crystal; space group; case; method; remark; result
Ni3 O6 Rb1; C2/m, monoclinic; -; HSE06; -; calculated energy gap 2.25 eV
Ni2B2O; I4/mmm; (103) surface, no spin; PBE; -; specific surface energy 1.79 J/m^2
La2 N5 Nb1 Si1; Ima2, orthorhombic; -; G0W0 with the Wannier-Mott model (from r2SCAN); estimated for the indirect exciton, with the direct one at 1.93 eV, and with the binding by the Wannier-Mott model; calculated optical gap E_opt from G_0W_0 plus the Bethe-Salpeter equation 1.82 eV
Gd1 Pt2 Si2; P4/nmm, tetragonal; -; PBE; -; "ρ_calc 11.38 g cm⁻³; energy above the lowest-energy combination of other phases -83 meV per atom; cohesive energy E_c 5.87 eV per atom; density of states at the Fermi level 0.54 per eV per atom"
Pb3Si; P-4m2; -; PBEsol; -; "ρ_calc 7.682 g cm⁻³; mean NN distance 2.783 Å; a-axis lattice constant 4.561 Å; lattice constant c 6.749 Å; mean Pb-site bond distance (CN = 4) 2.880 Å"
Cs2RbMnCl6; P-1; -; r2SCAN+rVV10; the magnetic order is undecided; magnetic moment 0.40 Bohr magnetons per atom
lithium aluminide; -; slab cut parallel to the (110) plane, ~11 Å thick, outermost Li replaced by Zn; PBEsol; -; calculated energy gap 0.00 eV
Cs1 Li1 Pb2 Te3; R3m, rhombohedral; -; r2SCAN, of the electrons alone, at long wavelengths; -; "index of refraction 3.039; double refraction 0.687"
hcp scandium; -; -; WC; -; minimum optical phonon frequency ω_min at the Γ point (imaginary modes negative) 133.6 cm⁻¹
TaOBr2; Pmmn; temperature: 300; Boltzmann equation in r2SCAN+rVV10; -; "average lattice thermal conductivity at 300 K from the Boltzmann transport equation with r2SCAN 8.04 W/m·K; smallest eigenvalue of the κ_L tensor at 300 K (r2SCAN-BTE) 0.64 W/m·K; maximum-to-minimum directional phonon thermal conductivity ratio at 300 K from vdW-corrected r²SCAN 20.0; mode-averaged phonon linewidth normalized by frequency at 300 K in r2SCAN with van der Waals corrections 1.6 %; ratio of coherence conductivity κ_c to total lattice thermal conductivity κ_L at 300 K (BTE with the r2SCAN functional) 3 %"
Al2 As2 Ga1 P1; Pm, monoclinic; P_i⁰ center, supercell size: 24 atoms, reference: pure elements; PBE; -; defect formation enthalpy ΔH_f 3.02 eV
B1 Cu1 Mg2 Ni5; I4/mmm, tetragonal; -; r²SCAN; -; energy above the lowest-energy combination of other phases 19 meV per atom